DFT results

As4HgIn4Se (#160) by HSE -> unit cell volume (hexagonal axes, 30 atoms) 860.2 Å³, volume per atom 28.67 Å³
MoP2V (#26) by GGA-PBEsol -> unit-cell volume (Z = 2) 108.3 Å³
F3HgSr (#139) by r²SCAN -> cell volume V 366.8 Å³, number of atoms in the cell 20
CsF4Li3 (#129) by r²SCAN+rVV10 -> cell volume 192.3 Å³, number of formula units Z 2, volume per atom 12.02 Å³
gallium vanadate (#2) by r²SCAN -> cell volume V (12 atoms) 117.0 Å³, volume per atom 9.750 Å³
WRhPt (I4mm) by PET-OMAD-S (machine-learned potential) -> volume of the conventional unit cell (6 atoms) 88.05 Å³
Ca3In4O9 (#155) by N12 -> volume of the unit cell (hexagonal axes, Z = 3) 652.8 Å³
Ni4MgSi (P-6m2) by GGA-PBEsol -> unit cell volume 67.68 Å³, number of atoms in the cell 6